Computed values

According to HSE12, VSn2(0001) surface (space group P6222) (4.9 Å thick film) (remark: doubtful: it includes the strain energy of another functional's geometry) has a surface energy per unit area of 0.4 J m⁻².

At the r²SCAN+D4 level, the (110) surface of UVO3(AsO4)(SeO4) (space group P-1) (remark: perhaps lowered by a distortion) shows a surface energy per unit area of 0.2 J m⁻².

According to r²SCAN+rVV10, HgGeTe(01-12) surface (space group P3m1) has a surface energy per unit area of 0.4 J m⁻².

According to r²SCAN, Hf6RuGa2(10-11) surface (space group P-62m) has a surface energy per unit area of 2.0 J m⁻².

According to r²SCAN+U, alpha-copper iodate(1 1 -1) surface has a surface energy per unit area of 0.5 J m⁻².

According to r²SCAN+rVV10, Rb5Ce2GdS8(2 0 -1) surface (space group C2/m) has a surface energy per unit area of 0.4 J m⁻².

At the r²SCAN level, CaAsP2(1 -1 0) surface (space group P-1) shows a surface energy per unit area of 0.6 J m⁻².

According to r²SCAN, the (110) surface of Ba7Fe7F34 (space group C2/m) has a surface energy per unit area of 0.5 J m⁻².

According to r²SCAN, Ca4Ti4O11(1 -1 0) surface (space group P1) has a surface energy per unit area of 1.2 J m⁻².

According to r²SCAN, Co4AlGe3(10-11) surface (space group R3) has a surface energy per unit area of 1.5 J m⁻².

According to r²SCAN, Mo3Mn(2 0 1) surface (space group P4/mmm) has a surface energy per unit area of 2.9 J m⁻².

At the r²SCAN level, Cu2ZnGeTeS3(0 2 1) surface (space group Cm) (remark: may be polar) shows a surface energy per unit area of 0.5 J m⁻².